GaAlSb2 [P-4m2] by r2SCAN meta-GGA -> conventional cell volume 116.7 Å³, number of atoms in the cell 4
MoAlC [P4/nmm] by DFT (PBEsol) -> conventional cell volume (6 atoms) 74.90 Å³
Ni₃Sb [Pm3̄m, no. 221] by SevenNet-0 (machine-learned potential) -> conventional cell volume (4 atoms) 51.64 Å³
Sc2GeS4 [C2/m] by r2SCAN meta-GGA -> conventional cell volume (Z = 2) 302.6 Å³
Al₂S₃ (dialuminum trisulfide) [R3̄, no. 148] by DFT-LDA -> conventional cell volume (hexagonal axes) 511.7 Å³, number of formula units Z 6
Pd₃Au₃Cu₃In₂Sn [P1̄, no. 2] by HSE06 hybrid DFT -> conventional cell volume 195.0 Å³, number of atoms in the cell 12
CCl₃F₃Pb [C2/m, no. 12] by rVV10 -> conventional cell volume (Z = 4) 748.9 Å³
NbTiN₂ [P6̄m2, no. 187] by DFT (PBEsol) -> conventional cell volume 39.56 Å³, number of atoms in the cell 4
VGe₂ (vanadium digermanide) [P6₂22, no. 180] by MS-PBEl -> conventional cell volume (9 atoms) 129.6 Å³
EuNi₁₀Ga₃ [Fmm2, no. 42] by PBE+U -> conventional cell volume 1486 Å³, number of atoms in the cell 112
Hf4S [P2/c] by PET-OMat-S (machine-learned potential) -> conventional cell volume (10 atoms) 212.6 Å³
In₆WO₁₂ [R3̄, no. 148] by SevenNet-l3i5+D3(BJ) (machine-learned potential) -> conventional cell volume (hexagonal axes) 720.8 Å³, number of formula units Z 3
TiO₂ (titanium(IV) oxide) [P6₂22, no. 180] by DFT (PBEsol) -> conventional cell volume (9 atoms) 176.7 Å³
HgSnS [Pmn2₁, no. 31] by sX-LDA -> conventional cell volume (6 atoms) 164.2 Å³, volume per atom 27.36 Å³
LaZrAs [P4/nmm, no. 129] by r2SCAN meta-GGA -> conventional cell volume 149.4 Å³, number of formula units Z 2
Zr₅As₂Te₄ [R3̄m, no. 166] by vdW-DF3-opt2 -> conventional cell volume (hexagonal axes, 33 atoms) 793.6 Å³, volume per atom 24.05 Å³